{"compound": "TiTaC", "space_group": "P-1", "system": "ion: Cu, by: interstitial, directions: 1", "method": "a learned potential (on structures that it relaxed and DFT didn't)", "migration barrier for interstitial Cu along the easiest path, by a learned potential [eV]": 2.01}